{"compound": "Sm4InS2", "space_group": "Cmcm", "method": "r2SCAN+rVV10", "remark": "4f moments left out; the magnetic order is undecided", "magnetic moment [μB/formula unit]": 0.8}
{"compound": "TaTi2InZn2O10", "space_group": "No. 57", "method": "r2SCANh", "total magnetic moment per formula unit [μB]": 0.00}
{"compound": "ZnGdSi", "space_group": "No. 187", "method": "HSE06", "magnetic moment [μB per formula unit]": 7.28}
{"compound": "Li2Co5Fe", "space_group": "No. 139", "method": "MS0", "remark": "another spin order may be lower", "magnetic moment [μB per formula unit]": 10.88}
{"compound": "Bi2AlTi4", "space_group": "No. 140", "method": "PBEsol", "magnetic moment [μB per formula unit]": 0.00}
{"compound": "LiNbO3-type FeInO3", "method": "PBEsol", "remark": "not the ground state", "magnetic moment [μB/formula unit]": 3.04}
{"compound": "ZnCuRb2F6", "space_group": "No. 47", "method": "r2SCAN+U", "magnetic moment per formula unit [μB]": 0.00}
{"compound": "V3TaB4", "space_group": "No. 25", "method": "PBE", "total spin moment [μB/formula unit]": 0.00}
{"compound": "Co4Al2InGe", "space_group": "Pmmm", "method": "r²SCAN", "remark": "another spin order may be lower", "magnetic moment [μB/formula unit]": 2.22}
{"compound": "CaSe", "space_group": "No. 194", "method": "r²SCAN", "total spin moment [μB/formula unit]": 0.00}
{"compound": "alpha-ThC2", "method": "r²SCAN", "net magnetic moment per formula unit [μB]": 0.00}
{"compound": "Sr3Fe2TeO9", "space_group": "P-3c1", "method": "r2SCAN+U", "total magnetic moment [μB/formula unit]": 0.00}